Calculations on Nd2Zn5Sn in Cmcm with r²SCAN yield a width of hyperbolic range of 0.00 eV and a mean interband ε2 from 800 to 2500 nm of 36.

Calculations on Sr2CoHfO6 in P4/mmm with r2SCAN+U yield a width of hyperbolic range of 0.17 eV and a mean interband ε2 from 800 to 2500 nm of 2.3.

Calculations on FeCo2 in P4/mmm with r²SCAN yield a width of hyperbolic range of 0.00 eV and a mean interband ε2 from 800 to 2500 nm of 17.

With r²SCAN, we obtain for La8Zn2Ge in C2/m a width of hyperbolic range of 0.00 eV and a mean interband ε2 from 800 to 2500 nm of 55.

With r²SCAN, we obtain for InSnO2 in R-3m a width of hyperbolic range of 2.18 eV and a mean interband ε2 from 800 to 2500 nm of 5.9.

Calculations on Rh2PdSi2 in P4/mbm with r²SCAN yield a width of hyperbolic range of 0.00 eV and a mean interband ε2 from 800 to 2500 nm of 31.

With r²SCAN, we obtain for Hf4AgAuN2 in Amm2 a width of hyperbolic range of 0.00 eV and a mean interband ε2 from 800 to 2500 nm of 30.

Calculations on Zn2In3Ga4 in C2/m with r²SCAN yield a width of hyperbolic range of 0.00 eV and a mean interband ε2 from 800 to 2500 nm of 97.

Calculations on Ca3Hf2TaN6 in C2/m with r²SCAN yield a width of hyperbolic range of 0.00 eV and a mean interband ε2 from 800 to 2500 nm of 1.3.

Calculations on Mg2PdGa8 in P4/mmm with r²SCAN yield a width of hyperbolic range of 0.00 eV and a mean interband ε2 from 800 to 2500 nm of 77.

Calculations on ScMnCu4Ga2 in P4/mmm with r²SCAN yield a width of hyperbolic range of 0.00 eV and a mean interband ε2 from 800 to 2500 nm of 26.

With r²SCAN, we obtain for ScNbZn6 in P4/mmm a width of hyperbolic range of 0.00 eV and a mean interband ε2 from 800 to 2500 nm of 42.